DFT results

HSE06+SOC predicts that electron transport in orthorhombic CsAuTe [Pmma] has a Seebeck coefficient at 300 K (doping 1e+18 per cm³) of -381 μV/K, a Seebeck coefficient at 300 K (doping 1e+19 per cm³) of -191 μV/K and a Seebeck coefficient at 300 K (doping 1e+20 per cm³) of -55 μV/K.
r2SCAN gives rhombohedral Mg4ZnSn [R-3m] a states at the Fermi level of 0.37 per eV per atom.